{"formula": "CaIrZnSn", "sg": "Cmc21", "xc": "r²SCAN", "mean atomic volume [Å³ per atom]": 20}
{"formula": "V6Mo5Ni", "sg": "Immm, orthorhombic", "xc": "r²SCAN", "ħω_p [eV]": 4.22, "root mean square (RMS) electron velocity on the Fermi surface [×10⁵ m/s]": 4.21, "λ × ρ_0 [×10⁻¹⁶ Ω m²]": 12.7, "lowest free-carrier plasma energy [eV]": 3.93, "highest plasma frequency ω_p in any direction [eV]": 4.68, "ρλ along the most favorable axis [×10⁻¹⁶ Ω m²]": 11.1}
{"formula": "Ag2HgSiTe3Se", "sg": "Cm, monoclinic", "case": "Va_{Te} center, on the 2a site, fractional coordinates 0.32, 0, 0.79", "xc": "r2SCAN+rVV10 with HSE06 band edges", "remark": "further charges may be stable", "(0/2+) level relative to the valence band maximum [eV]": 0.23, "(0/2+) level's depth below the conduction band minimum [eV]": 0.70}
{"formula": "2H-SnS2", "case": "Va_{Sn} center, defect formation energy minimized over growth conditions", "xc": "r2SCAN+rVV10 with HSE06 band edges", "remark": "further charges may be stable", "formation energy at the VBM for charge state -2 [eV]": 6.53, "formation energy at the VBM for charge state -3 [eV]": 9.35, "formation energy at the VBM for charge state -4 [eV]": 11.74}
{"formula": "EuIBr", "sg": "Pnma, orthorhombic", "case": "T = 300 K", "xc": "r2SCAN+rVV10", "phonon frequency at which cumulative κ_lat reaches 50% of the total [cm⁻¹]": 37, "phonon frequency at which cumulative κ_lat reaches 90% of the total [cm⁻¹]": 75}
{"formula": "zinc blende CoN", "case": "ε_[110] = -3%, uniaxial", "xc": "PET-OMAD-S (machine-learned potential)", "lowest optical phonon frequency at Γ (imaginary shown as negative) [cm⁻¹]": 616.5}
{"formula": "(110)-oriented Ag3Sn2Ge3P6 surface", "sg": "I-43m, cubic", "case": "2 Ag termination above Ge2P3, from the bulk band edges", "xc": "HSE06", "VBM depth below vacuum [eV]": 4.8}
{"formula": "MnCr2VO6", "sg": "P1", "xc": "r2SCAN+U", "formation energy relative to the convex hull [meV per atom]": 55, "density [g/cm3]": 5.04}
{"formula": "(0001)-oriented CaNi3 surface", "sg": "R-3m, rhombohedral", "case": "a half-occupied layer of Ni termination above Ca", "xc": "r²SCAN", "work function φ [eV]": 2.7}
{"formula": "half-Heusler MgCuBi", "sg": "F-43m", "xc": "r²SCAN", "wavelength at the reflectance minimum [nm]": 620, "dip reflectivity R_dip [%]": 44}
{"formula": "Hf2CuAl3", "sg": "R-3m, rhombohedral", "xc": "r²SCAN", "bulk modulus [GPa]": 134}
{"formula": "Sc3Hf3TiN8", "sg": "R-3m, rhombohedral", "xc": "r²SCAN", "mean Bader effective charge Q_B of Sc [e]": 1.86, "mean Bader effective charge Q_B of Hf [e]": 2.30, "mean Bader effective charge Q_B of Ti [e]": 2.04, "mean Bader effective charge Q_B of N [e]": -1.82}
{"formula": "LaNbAsO", "sg": "P4/nmm, tetragonal", "xc": "r²SCAN", "modulus of hydrostatic compression [GPa]": 94.2}
{"formula": "AcBeThN3", "sg": "P21/m, monoclinic", "xc": "r²SCAN", "hole effective mass perpendicular to the ab plane [m₀]": 0.65, "m*_h,b [m₀]": 0.66, "hole effective mass along the a axis [m₀]": 1.7}
{"formula": "Ti2IrAl3", "sg": "P63/mmc, hexagonal", "xc": "r2SCAN + SOC", "MAE/V [MJ/m³]": 2.39, "magnetocrystalline anisotropy (MCA) [meV per magnetic atom]": 0.69, "μ₀H_a [T]": 21, "dimensionless magnetic hardness (κ)": 6.07, "theoretical limit of the magnetic energy product (BH)_max [kJ/m³]": 16, "spin part of the magnetisation [T]": 0.29}
{"formula": "SrMn2P2", "sg": "I4/mmm, tetragonal", "case": "T = 300 K", "xc": "r²SCAN", "lattice thermal conductivity [W/(m·K)]": 5.3, "lattice thermal conductivity without isotope scattering [W/(m·K)]": 5.3, "κ_L at 100 nm grain size [W/(m·K)]": 3.9, "thermal diffusivity of the lattice [mm²/s]": 2.7, "heat capacity at constant volume (C_v) [MJ/(m³ K)]": 1.93, "heat-capacity-weighted anharmonic linewidth (% of frequency)": 1.2}